According to r2SCAN+D4, Hf3Te2 in I4/mmm has a modulus of rigidity (G) of 34 GPa and a tensile modulus of 83 GPa.
According to DFT (r2SCAN), pyrite-type iron diselenide (evaluated at temperature T = 600 K) has a 50% quantile of the κ_L-weighted phonon frequency distribution for a 100 nm grain size of 126 cm⁻¹ and a 90% quantile of the κ_L-weighted phonon frequency distribution for a 100 nm grain size of 210 cm⁻¹.
According to DFT (r2SCAN), Ni2Pt9Au in P4/mmm has a formation energy from the elements of -0.04 eV per atom.
According to DFT (r2SCAN), NiAsP in P2_13 has a cell volume per atom of 14.6 A^3/atom.
According to DFT (r2SCAN), Hf2Pd2Ag2InAl in P-4m2 has an unscreened free-electron (Drude) plasma energy of 4.02 eV, a minimum unscreened plasma energy over polarizations of 3.74 eV, a lowest-energy plasmon of 12.96 eV, a −Re(ε)/Im(ε) at a wavelength of 633 nm of 0.18, a percentage of solar radiation absorbed by an opaque slab of 48 % and a T_lum (film thickness 10 nm) of 38 %.
According to DFT (r2SCAN), MgInF5 (0 1 0) in C2/c has a surface energy γ of 0.48 J m-2.
At the DFT (r2SCAN) level, Ca2AgGe2Si in Fmmm shows a volume-normalised absorption cross-section of a small spherical particle in water over 400–700 nm of 10 μm²/μm³ and a volume-normalised absorption cross-section of a small spherical particle in water over 700–1350 nm of 5.8 μm²/μm³.
At the DFT (r2SCAN) level, WFe2P12 in Pbcn shows a modulus of rigidity (G) of 134 GPa, a tensile modulus of 315 GPa, a Poisson's ratio (μ) of 0.17, a calculated density of 5.13 g/cc, a modulus of hydrostatic compression of 160 GPa and an A^U of 0.03.